Computed values

Formula, Space group, System, Method, Frequency below which heat is carried (50%) [cm-1], Frequency below which heat is carried (90%) [cm-1]
δ-zinc dichloride, -, at T = 300 K, r2SCAN+rVV10, 33, 87
Li3AlB2O6, #2, at T = 300 K, r2SCAN, 75, 227
ZnFeAlO4, Imma, at 600 K, r2SCAN+U, 79, 241
MgHfN2, R-3m, at 300 K, r2SCAN, 97, 234
Fe2CaBa3O9, #194, at T = 600 K, r2SCAN+U, 60, 305
CdGe2O5, #2, at T = 600 K, r2SCAN, 65, 350
MgMnSiO4, Pnma, at 600 K, r2SCAN+U, 86, 307
Ba6TeSe4, Cmcm, at 300 K, r2SCAN+rVV10, 36, 74
caesium niobate, #14, at T = 300 K, r2SCAN, 45, 381
FeAs2O6, #12, at T = 600 K, r2SCAN+U, 105, 379
Be2MgAs2, #164, at T = 300 K, r2SCAN, 106, 177
Sc2S3, R-3, at 600 K, r2SCAN, 66, 171